{"formula": "Mg4RhPd2Ag", "sg": "R-3m", "xc": "SevenNet-0 (machine-learned potential)", "unit-cell volume (hexagonal axes, 24 atoms) [Å³]": 396.1}
{"formula": "HfZrTiSiO8", "sg": "I-4", "xc": "DFT (r2SCAN)", "unit-cell volume (Z = 2) [Å³]": 245.5}
{"formula": "La4Si3", "sg": "I-43d", "xc": "DFT-PBEsol", "unit-cell volume (28 atoms) [Å³]": 767.2}
{"formula": "Ga5Al2Sb7", "sg": "I-4m2", "xc": "DFT (r2SCAN)", "unit-cell volume [Å³]": 813.5, "number of atoms in the cell": 28}
{"formula": "barium bismuth oxide", "sg": "P-1", "xc": "DFT (r2SCAN)", "unit-cell volume [Å³]": 166.2, "number of formula units Z": 2}
{"formula": "Ca2Rh6GaSnGe2", "sg": "P-6m2", "xc": "DFT-PBEsol", "unit-cell volume [Å³]": 210.1, "number of atoms in the cell": 12, "volume per atom [Å³]": 17.51}
{"formula": "PbGe", "sg": "F-43m", "xc": "DFT-PBEsol", "unit-cell volume (8 atoms) [Å³]": 251.3, "volume per atom [Å³]": 31.41}
{"formula": "HfPd2Al", "sg": "P6_3/mmc", "xc": "DFT (r2SCAN)", "unit-cell volume [Å³]": 134.5, "number of atoms in the cell": 8}
{"formula": "Ga5PAs3Sb", "sg": "Imm2", "xc": "DFT-PBEsol", "unit-cell volume [Å³]": 464.6, "number of atoms in the cell": 20}
{"formula": "CoAs2", "sg": "P21/c", "xc": "DFT (r2SCAN)", "unit-cell volume [Å³]": 184.3, "number of atoms in the cell": 12}
{"formula": "InSn2N", "sg": "P6_3/mmc", "xc": "DFT-PBE", "unit-cell volume (Z = 2) [Å³]": 172.0}
{"formula": "HgSiNP", "sg": "P3m1", "xc": "optB88-vdW", "unit-cell volume (4 atoms) [Å³]": 71.25}
{"formula": "BaHfS3", "sg": "P4mm", "xc": "DFT-PBEsol", "unit-cell volume [Å³]": 120.6, "number of atoms in the cell": 5, "volume per atom [Å³]": 24.11}
{"formula": "Cd2ZnC10N4O8H14Cl4", "sg": "P-1", "xc": "r2SCAN+rVV10", "unit-cell volume [Å³]": 509.3, "number of atoms in the cell": 43, "volume per atom [Å³]": 11.85}
{"formula": "BaHgSe2", "sg": "Pmc2_1", "xc": "B3LYP", "unit-cell volume (16 atoms) [Å³]": 543.0, "volume per atom [Å³]": 33.94}
{"formula": "CrSeI", "sg": "Cmcm", "xc": "r2SCAN+rVV10", "unit-cell volume [Å³]": 352.7, "number of atoms in the cell": 12, "volume per atom [Å³]": 29.39}
{"formula": "zinc orthosilicate", "sg": "I-42m", "xc": "DFT (r2SCAN)", "unit-cell volume [Å³]": 171.9, "number of formula units Z": 2, "volume per atom [Å³]": 12.28}
{"formula": "BaSrAl4O8", "sg": "P-31m", "xc": "DFT-PBEsol", "unit-cell volume (14 atoms) [Å³]": 188.9}
{"formula": "BaNi5Ga3", "sg": "Cmcm", "xc": "DFT (r2SCAN)", "unit-cell volume [Å³]": 565.9, "number of atoms in the cell": 36}
{"formula": "RhIrO4", "sg": "Cmmm", "xc": "DFT-PBEsol", "unit-cell volume (Z = 2) [Å³]": 124.7}
{"formula": "V2AlGa2", "sg": "P1", "xc": "PET-MAD-S 1.6 (machine-learned potential)", "unit-cell volume [Å³]": 71.27, "number of atoms in the cell": 5}
{"formula": "Ni2CoCuSn4", "sg": "P-3m1", "xc": "DFT (r2SCAN)", "unit-cell volume (Z = 1) [Å³]": 138.3}
{"formula": "SnTaAsO6", "sg": "P312", "xc": "HISS", "unit-cell volume (9 atoms) [Å³]": 104.2, "volume per atom [Å³]": 11.58}
{"formula": "K2TiP2", "sg": "Ibam", "xc": "r2SCAN+rVV10", "unit-cell volume [Å³]": 574.8, "number of formula units Z": 4, "volume per atom [Å³]": 28.74}
{"formula": "Cu3Te2Se", "sg": "P-6m2", "xc": "DFT-PBE", "unit-cell volume (12 atoms) [Å³]": 298.4}
{"formula": "CoPdCuSn", "sg": "P3m1", "xc": "DFT-PBEsol", "unit-cell volume (4 atoms) [Å³]": 63.33, "volume per atom [Å³]": 15.83}
{"formula": "W3TeO12", "sg": "Pmmm", "xc": "DFT-PBE", "unit-cell volume (16 atoms) [Å³]": 224.1}
{"formula": "Ge4S5Se3", "sg": "Cm", "xc": "DFT-PBEsol", "unit-cell volume [Å³]": 484.9, "number of formula units Z": 2, "volume per atom [Å³]": 20.20}
{"formula": "ordered InP0.5Sb0.5", "sg": "P3m1", "xc": "optB88-vdW", "unit-cell volume (4 atoms) [Å³]": 126.9}
{"formula": "Hf2IrGa3", "sg": "R-3m", "xc": "DFT-PBEsol", "unit-cell volume (hexagonal axes) [Å³]": 290.7, "number of atoms in the cell": 18}
{"formula": "MoOSe", "sg": "P4/nmm", "xc": "DFT (r2SCAN)", "unit-cell volume [Å³]": 93.72, "number of atoms in the cell": 6}
{"formula": "KCa3RhO6", "sg": "R-3c", "xc": "DFT (r2SCAN)", "unit-cell volume (hexagonal axes) [Å³]": 863.3, "number of atoms in the cell": 66, "volume per atom [Å³]": 13.08}